First-principles data

| compound | space group | case | functional | ρ [g/cm³] | cohesive energy of the solid [eV per atom] | density of states at the Fermi level [per eV per atom] |
|---|---|---|---|---|---|---|
| Ga2 Ir1 Li4 | I4/mcm, no. 140 | spin-restricted | r²SCAN | 4.53 | 2.91 | 0.45 |